First-principles data

r²SCAN predicts that hexagonal Fe6GeSb3 in P6_3/m has a max. atomic moment of 2.84 μB, a Js of 1.12 T, an absolute value of the spin polarization at EF of 37 % and an E(lowest non-FM order) − E(FM) of 56 meV per magnetic atom.
r²SCAN predicts that monoclinic In3SnSi4O14 in P2 has a max. atomic moment of 0.16 μB, a Js of 0.00 T and an E(lowest non-FM order) − E(FM) of -9 meV per magnetic atom.